| Formula | Space group | Functional | Result |
|---|---|---|---|
| tetragonal Hf3Si2 | P4/mbm | optB86b-vdW | unit-cell volume (Z = 2) 178.7 Å³ |
| Ta4Pt | C2/m | PET-OMat-S (machine-learned potential) | unit-cell volume 175.8 Å³; number of formula units Z 2; volume per atom 17.58 Å³ |
| monoclinic Pb5SnTe6 | C2/m | r²SCAN | unit-cell volume 827.2 Å³; number of formula units Z 2 |
| cubic Ta2NbRu | Fm-3m | rev-vdW-DF2 | unit-cell volume 265.6 Å³; number of formula units Z 4 |
| monoclinic GdIn6GaSe20 | P2 | r2SCAN+rVV10 | unit-cell volume 1590 Å³; number of formula units Z 2 |
| CaPtCN | P4/nmm | SCAN | unit-cell volume (Z = 2) 102.9 Å³ |
| rhombohedral V2NbMoC3 | R3m | SevenNet-l3i5 (machine-learned potential) | unit-cell volume (hexagonal axes, 21 atoms) 232.4 Å³ |
| rhombohedral Rb2MnSn3O8 | R3m | HSE | unit-cell volume (hexagonal axes, 42 atoms) 721.1 Å³; volume per atom 17.17 Å³ |
| triclinic C18H16N2O2S2 | P-1 | r2SCAN+rVV10 | unit-cell volume (80 atoms) 772.8 Å³ |
| monoclinic Mn5Si2O10 | P21/c | r2SCAN+U | unit-cell volume 383.9 Å³; number of atoms in the cell 34; volume per atom 11.29 Å³ |
| monoclinic InGaAlTe3 | Cm | r2SCAN+D3(BJ) | unit-cell volume (24 atoms) 781.2 Å³ |
| triclinic GaAlSTeSe | P1 | r²SCAN | unit-cell volume 536.2 Å³; number of atoms in the cell 20 |